Computed values

DFT (PBEsol) run on K2NiF4-type Sr2SnO4 (I4/mmm) finished: unit cell volume (14 atoms) = 207.3 Å³
MACE-MPA-0 (machine-learned potential) run on Mg2SnSiN4 (Pc) finished: unit cell volume (16 atoms) = 201.6 Å³
r2SCAN meta-GGA run on Sr2HfNbO6 (P4/mmm) finished: cell volume V (10 atoms) = 135.1 Å³
r²SCAN+D3(BJ)-ATM run on Lu2Pd2PBiO2 (P4mm) finished: unit cell volume (8 atoms) = 141.8 Å³